Computed values

GGA-PBEsol run on calcite-type MgCO3, under biaxial strain of +1% in the (0001) plane finished: lowest optical phonon at the zone centre (negative if imaginary) = 212.0 cm⁻¹, mean lattice thermal conductivity at 300 K = 15.03 W/(m K), lattice thermal conductivity across the c axis at 300 K = 15.24 W/(m K), lattice thermal conductivity along the c axis at 300 K = 14.61 W/(m K), mean lattice thermal conductivity at 300 K with a single isotope of each element = 15.40 W/(m K); vs experimental value: unstrained MgCO3 (magnesite, R-3c): thermal conductivity = 5.83 W/(m K), thermal conductivity = 5.83 W/(m K) (polycrystal, 298 K)
MACE-MPA-0 (machine-learned potential) run on B32 NaIn finished: lowest optical phonon at the zone centre (negative if imaginary) = 91.27 cm⁻¹
GGA-PBEsol run on HfRuTi2N4 (P4mm) finished: lowest optical phonon at the zone centre (negative if imaginary) = -99.85 cm⁻¹
r2SCAN meta-GGA run on CsCl-type YZn, under uniaxial strain of +3% in the [001] direction, other dimensions fixed finished: lowest optical phonon at the zone centre (negative if imaginary) = 138.7 cm⁻¹, resistivity from phonons at 300 K (in the basal plane) = 43.83 μΩ cm, resistivity from phonons at 300 K (along c) = 34.80 μΩ cm, electron-phonon coupling constant λ = 0.546, electrons' mean free path at 300 K = 3.172 nm; vs experimental value: unstrained YZn (β' (ordered beta-brass type), Pm-3m): resistivity = 30 μΩ cm (single crystal, 298 K, approximate value)
GGA-PBEsol run on HfTiN2 (R3m) finished: lowest optical phonon at the zone centre (negative if imaginary) = 139.6 cm⁻¹, resistivity from phonons at 300 K (in the basal plane) = 22.22 μΩ cm, resistivity from phonons at 300 K (along c) = 24.14 μΩ cm, electron-phonon coupling constant λ = 0.457, electrons' mean free path at 300 K = 5.869 nm
GGA-PBEsol run on MgZn3O4 (P3m1) finished: lowest optical phonon at the zone centre (negative if imaginary) = 77.56 cm⁻¹
PET-MAD-S 1.6 (machine-learned potential) run on NaSrSb (P-62m) finished: lowest optical phonon at the zone centre (negative if imaginary) = 79.33 cm⁻¹
r2SCAN meta-GGA run on AlB2-type ScB2 finished: lowest optical phonon at the zone centre (negative if imaginary) = 418.6 cm⁻¹, resistivity from phonons at 300 K (in the basal plane) = 8.473 μΩ cm, resistivity from phonons at 300 K (along c) = 9.376 μΩ cm, electron-phonon coupling constant λ = 0.320, electrons' mean free path at 300 K = 13.43 nm; vs experimental value: resistivity = 55 μΩ cm (293 K, approximate, read from a figure), resistivity = 55 μΩ cm
GGA-PBEsol run on SnSi7 (P-4m2) finished: lowest optical phonon at the zone centre (negative if imaginary) = 74.82 cm⁻¹, mean lattice thermal conductivity at 300 K = 33.80 W/(m K), lattice thermal conductivity across the c axis at 300 K = 42.25 W/(m K), lattice thermal conductivity along the c axis at 300 K = 16.91 W/(m K), mean lattice thermal conductivity at 300 K with a single isotope of each element = 36.36 W/(m K)
GGA-PBE run on CdZnSe2 (R3m), on the lattice of MgZnSe2 finished: lowest optical phonon at the zone centre (negative if imaginary) = 37.82 cm⁻¹
GGA-PBEsol run on Ga2AlAs3 (Imm2) finished: lowest optical phonon at the zone centre (negative if imaginary) = 73.87 cm⁻¹, mean lattice thermal conductivity at 300 K = 30.74 W/(m K), mean lattice thermal conductivity at 300 K with a single isotope of each element = 31.15 W/(m K)
GGA-PBEsol run on KNbO2 (P6_3/mmc) finished: lowest optical phonon at the zone centre (negative if imaginary) = 71.40 cm⁻¹, mean electronic relative permittivity = 8.383, mean linear thermal expansion coefficient at 300 K = 8.946 10⁻⁶/K, thermal expansion coefficient across the c axis at 300 K = 7.038 10⁻⁶/K, thermal expansion coefficient along the c axis at 300 K = 12.76 10⁻⁶/K, mean Grüneisen parameter at 300 K = 1.550
PET-OMat-S (machine-learned potential) run on Sc2InYN4 (Cmmm) finished: lowest optical phonon at the zone centre (negative if imaginary) = 112.7 cm⁻¹
GGA-PBEsol run on 2H-CuGaO2 (P6_3/mmc) finished: lowest optical phonon at the zone centre (negative if imaginary) = 54.28 cm⁻¹, mean lattice thermal conductivity at 300 K = 26.38 W/(m K), lattice thermal conductivity across the c axis at 300 K = 19.91 W/(m K), lattice thermal conductivity along the c axis at 300 K = 39.31 W/(m K), mean lattice thermal conductivity at 300 K with a single isotope of each element = 26.87 W/(m K)
PET-OMat-S+D3(BJ) (machine-learned potential) run on Cu2InScO4 (R-3m) finished: lowest optical phonon at the zone centre (negative if imaginary) = 39.37 cm⁻¹
DFT-LDA run on LiPdIn2 (Fm-3m) finished: lowest optical phonon at the zone centre (negative if imaginary) = 129.8 cm⁻¹